crystal; space group; expt.; functional; result
vanadium(III) fluoride (VF₃); P2₁/c; VF3 (R-3c): density 3.363 g/cm³ (292 K); r2SCAN+U; "energy above the convex hull 41 meV per atom; D_calc 3.60 g/cm³"
bismuth trifluoride (BiF₃); Imm2; BiF3 (phase not stated): cohesive energy 3.47 eV per atom (heats of formation), density 8.3 g/cm³, formation enthalpy -909.2 kJ/mol (298.15 K); r2SCAN+rVV10; "energy above the convex hull 55 meV per atom; cohesive energy of the solid 3.92 eV atom⁻¹; D_calc 7.89 g/cm³; formation energy with SOC -2.472 eV atom⁻¹"
CaIn₂Se₄; Cmcm; -; r2SCAN+rVV10; "energy above the convex hull 34 meV per atom; cohesive energy of the solid 3.73 eV atom⁻¹; D_calc 5.64 g/cm³"
RbNb₄Br₁₁; Pmma; -; r2SCAN+rVV10; "energy above the convex hull 3 meV per atom; cohesive energy of the solid 3.98 eV atom⁻¹; D_calc 5.21 g/cm³"
Sc₄N₂Se₃; C2/m; -; r²SCAN; "energy above the convex hull 75 meV per atom; cohesive energy of the solid 5.68 eV atom⁻¹; D_calc 4.30 g/cm³"
dicesium trisulfide (Cs₂S₃); Cmc2₁; density 3.47 g/cm³; r2SCAN+rVV10; "energy above the convex hull 0.0 meV per atom; cohesive energy of the solid 3.18 eV atom⁻¹; D_calc 3.60 g/cm³"
C₁₄H₁₆O₅; P1̄; -; r2SCAN+rVV10; "energy above the convex hull 194 meV per atom; cohesive energy of the solid 4.88 eV atom⁻¹; D_calc 1.46 g/cm³"
AsS₂; C2; -; r2SCAN+rVV10; "energy above the convex hull 16 meV per atom; cohesive energy of the solid 3.20 eV atom⁻¹; D_calc 3.28 g/cm³"